Crystal & Symmetry & Method & F$_{vib}$(50 K) [meV per atom] & F$_{vib}$(100 K) [meV per atom] & F$_{vib}$(200 K) [meV per atom] & F$_{vib}$(298 K) [meV per atom] & F$_{vib}$(600 K) [meV per atom] & F$_{vib}$(1000 K) [meV per atom] \\
\hline
PbBiO2Cl & Cmcm & DFT (r2SCAN) & 38 & 33 & 12 & -18 & -152 & -387 \\